First-principles data

crystal & symmetry & method & result & observed \\
\hline
Sn$_4$La$_5$ & Pnma, #62 & r2SCAN & formation energy relative to the convex hull 0.0 meV atom⁻¹; cohesive energy 4.56 eV per atom; density of states at the Fermi level 0.32 per eV per atom; band-structure Sommerfeld coefficient γ$_{band}$ 6.75 mJ/(mol K²); volumetric mass density 6.40 g cm⁻³; SOC-corrected formation energy -0.933 eV per atom & - \\
AlAg$_2$Mg & Fm$\bar{3}$m, #225 & r2SCAN & formation energy relative to the convex hull 0.0 meV atom⁻¹; cohesive energy 2.92 eV per atom; density of states at the Fermi level 0.20 per eV per atom; band-structure Sommerfeld coefficient γ$_{band}$ 1.84 mJ/(mol K²); volumetric mass density 6.58 g cm⁻³ & - \\
chalcocyanite (copper sulphate) (CuSO4) & - & r2SCAN & vibrational entropy at 50 K 7.8 J/(mol K); vibrational entropy at 100 K 28.2 J/(mol K); vibrational entropy at 200 K 70.2 J/(mol K); vibrational entropy at 298 K 105.0 J/(mol K); vibrational entropy at 600 K 184.8 J/(mol K); vibrational entropy at 1000 K 254.4 J/(mol K) & standard entropy 109.2 J/(mol K) (rhombic, 298 K) \\
CuVP$_2$O$_8$ & P2$_1$/m, #11 & r2SCAN & vibrational entropy at 50 K 10 J/(mol K); vibrational entropy at 100 K 41 J/(mol K); vibrational entropy at 200 K 115 J/(mol K); vibrational entropy at 298 K 182 J/(mol K); vibrational entropy at 600 K 343 J/(mol K); vibrational entropy at 1000 K 482 J/(mol K) & - \\